DFT results

According to r2SCAN+rVV10, BaGa2Po4 (I422) has a hull distance of 6 meV/atom, a crystal binding energy relative to isolated atoms of 3.28 eV per atom, a mass density of 7.12 g/cm³ and a ΔEf with SOC of -0.607 eV per atom.